{"formula": "HgTa3O7F3", "sg": "Amm2", "xc": "HSE", "unit cell volume [Å³]": 392.0, "number of atoms in the cell": 28}
{"formula": "Ti2Mn3Si", "sg": "P6_3/mmc", "xc": "r²SCAN", "cell volume V [Å³]": 162.0, "number of atoms in the cell": 12}
{"formula": "Nb5Ag2", "sg": "I4/mmm", "xc": "GGA-PBEsol", "unit cell volume [Å³]": 242.4, "number of atoms in the cell": 14}
{"formula": "KInS2", "sg": "Pna2_1", "xc": "MACE-MPA-0 (machine-learned potential)", "unit cell volume [Å³]": 478.2, "number of formula units Z": 4}
{"formula": "CuCo2O4", "sg": "I4_1/amd", "xc": "r²SCAN", "cell volume [Å³]": 256.8, "number of atoms in the cell": 28}
{"formula": "PtSbP", "sg": "Pbca", "xc": "HSE06+D3", "unit cell volume [Å³]": 443.0, "number of formula units Z": 8, "volume per atom [Å³]": 18.46}
{"formula": "WCo2Ni", "sg": "I4/mmm", "xc": "LDA", "unit cell volume [Å³]": 88.53, "number of formula units Z": 2, "volume per atom [Å³]": 11.07}
{"formula": "HgZnS2", "sg": "P3m1", "xc": "PBE+D3(BJ)", "unit cell volume [Å³]": 90.04, "number of formula units Z": 1, "volume per atom [Å³]": 22.51}
{"formula": "Ge2Si3", "sg": "C2/c", "xc": "GGA-PBEsol", "volume of the conventional unit cell [Å³]": 423.2, "number of formula units Z": 4}
{"formula": "Mg5S4Te", "sg": "R3m", "xc": "r²SCAN", "volume of the unit cell (hexagonal axes) [Å³]": 739.4, "number of atoms in the cell": 30}
{"formula": "YZrIn4", "sg": "F-43m", "xc": "AM05", "unit cell volume (24 atoms) [Å³]": 550.6, "volume per atom [Å³]": 22.94}
{"formula": "AlGaTe3", "sg": "Cmc21", "xc": "r2SCAN+rVV10", "unit cell volume (Z = 4) [Å³]": 586.5}
{"formula": "NaBr2", "sg": "C2/m", "xc": "r²SCAN", "cell volume (12 atoms) [Å³]": 367.6}
{"formula": "In4AlSb5", "sg": "Cm", "xc": "GGA-PBE", "conventional cell volume (20 atoms) [Å³]": 705.6}
{"formula": "NaLuS2", "sg": "R-3m", "xc": "LDA", "cell volume (hexagonal axes, 12 atoms) [Å³]": 243.6}
{"formula": "TaNbN2", "sg": "P4/mmm", "xc": "revTPSS", "cell volume V (4 atoms) [Å³]": 43.21}
{"formula": "TiNbRu4Al2", "sg": "P4/mmm", "xc": "GGA-PBE", "unit cell volume (Z = 1) [Å³]": 115.4}
{"formula": "MgYIn2O", "sg": "P4/mmm", "xc": "GGA-PBEsol", "unit cell volume [Å³]": 107.4, "number of formula units Z": 1}
{"formula": "RhCu2Al6", "sg": "C2/m", "xc": "GGA-PBE", "cell volume V [Å³]": 298.9, "number of atoms in the cell": 18}
{"formula": "ZrTi2N3", "sg": "P-3m1", "xc": "PET-OMat-S (machine-learned potential)", "conventional cell volume [Å³]": 62.79, "number of formula units Z": 1}
{"formula": "AuCu4", "sg": "I4/m", "xc": "GGA-PBEsol", "volume of the unit cell [Å³]": 125.4, "number of formula units Z": 2, "volume per atom [Å³]": 12.54}
{"formula": "HfZrRu2P2", "sg": "P-4m2", "xc": "PET-OMAD-S (machine-learned potential)", "unit cell volume (6 atoms) [Å³]": 103.3}
{"formula": "Mg2Al", "sg": "Cmcm", "xc": "r²SCAN", "unit cell volume (12 atoms) [Å³]": 240.2}
{"formula": "CoGa2", "sg": "Fddd", "xc": "GGA-PBEsol", "volume of the unit cell [Å³]": 658.8, "number of atoms in the cell": 48}
{"formula": "W2Ge3", "sg": "I4/mmm", "xc": "r2SCAN+SOC", "cell volume (10 atoms) [Å³]": 151.3, "volume per atom [Å³]": 15.13}
{"formula": "Ni2GeSi", "sg": "Pmn2_1", "xc": "PW91", "volume of the conventional unit cell [Å³]": 104.8, "number of formula units Z": 2, "volume per atom [Å³]": 13.11}
{"formula": "Ca3GeO", "sg": "Pnma", "xc": "r²SCAN", "unit cell volume [Å³]": 417.4, "number of formula units Z": 4}
{"formula": "NaHgPO4", "sg": "Cmcm", "xc": "r²SCAN", "unit-cell volume (Z = 4) [Å³]": 355.6, "volume per atom [Å³]": 12.70}
{"formula": "VFeCoNi", "sg": "Pmmm", "xc": "GGA-PBEsol", "remark": "doubtful", "unit cell volume (4 atoms) [Å³]": 42.99}
{"formula": "CuInSiTe4", "sg": "I-4", "xc": "r2SCAN+rVV10", "cell volume [Å³]": 432.0, "number of atoms in the cell": 14}
{"formula": "HgGeTe2", "sg": "R-3m", "xc": "r2SCAN+rVV10", "unit cell volume (hexagonal axes) [Å³]": 320.5, "number of formula units Z": 3, "volume per atom [Å³]": 26.71}
{"formula": "Sr2Zr2Sb3Cl3", "sg": "Amm2", "xc": "GGA-PBE", "cell volume V (Z = 2) [Å³]": 631.0, "volume per atom [Å³]": 31.55}